Simulation summary

Calculations on Fe2RuBr8 (space group C2/m) with r2SCAN+U+rVV10 yield a VB1–VB2 splitting in the spin channel of the VBM of 0.20 eV.
Calculations on Cs2WCl2F4 (space group No. 12) with r2SCAN+U+rVV10 yield a VB1–VB2 splitting in the spin channel of the VBM of 0.00 eV.
With r²SCAN, we obtain for stannite CFTS a VB1–VB2 splitting in the spin channel of the VBM of 0.44 eV.
With r²SCAN, we obtain for PdAsO4·H2O (space group No. 15) a VB1–VB2 splitting in the spin channel of the VBM of 0.00 eV.
Calculations on LiMnNpO6 (space group No. 102) with r²SCAN yield a VB1–VB2 splitting in the spin channel of the VBM of 0.00 eV.
Calculations on Sr2MnHfO6 (space group No. 12) with r2SCAN+U yield a VB1–VB2 splitting in the spin channel of the VBM of 0.00 eV.
With r2SCAN+U+rVV10, we obtain for Tl2CdFeCl6 (space group No. 99) a VB1–VB2 splitting in the spin channel of the VBM of 0.31 eV.
Calculations on marcasite lithium superoxide with r²SCAN yield a VB1–VB2 splitting in the spin channel of the VBM of 0.18 eV.
With r2SCAN+rVV10, we obtain for Cs2KCuCl6 (space group No. 225) a VB1–VB2 splitting in the spin channel of the VBM of 0.00 eV.
With r2SCAN+rVV10, we obtain for PdBr4Cl (space group No. 2) a VB1–VB2 splitting in the spin channel of the VBM of 0.00 eV.
With r2SCAN+U, we obtain for Ba2AlMoO6 (space group No. 139) a VB1–VB2 splitting in the spin channel of the VBM of 1.26 eV.
With r²SCAN, we obtain for PbAmF7 (space group No. 4) a VB1–VB2 splitting in the spin channel of the VBM of 0.00 eV.